DFT results

formula & symmetry & theory & result \\
\hline
Ca2In3Ga & P3m1 & r²SCAN & unscreened plasma energy of free electrons 1.99 eV; least unscreened plasma energy over polarisations 1.42 eV; lowest plasmon 11.84 eV; sunlight absorbed by an opaque piece 41 %; daylight through a 10 nm film 10 %; width of hyperbolic range 0.00 eV \\
HgNiPaSe3 & P-1 & r2SCAN+rVV10 & electrons per atom (filled shells, Hg 5d) 10; band centre from the valence band top (filled shells, Hg 5d) -5.18 eV; electrons per atom (filled shells, Ni 3d) 8.7; band centre from the valence band top (filled shells, Ni 3d) -1.89 eV; electrons per atom (filled shells, Pa 6d) 2.9; electrons per atom (filled shells, Pa 5f) 1.6 \\
Ba3NdRu2O9 & P63/m & r²SCAN & electrons per atom (filled shells, Ba 5p) 5.9; band centre from the valence band top (filled shells, Ba 5p) -12.21 eV; electrons per atom (filled shells, Nd 5d) 1.4; band centre from the valence band top (filled shells, Nd 5d) -3.71 eV; electrons per atom (filled shells, Ru 4d) 5.7; band centre from the valence band top (filled shells, Ru 4d) -4.30 eV \\
SrBi6V4O20 & P-1 & r²SCAN & hole mass (at 2° from [101]) 1.9 m_e; hole mass (at 28° from [11−1]) 5.0 m_e; hole mass (at 26° from the normal to the ac plane) 14 m_e \\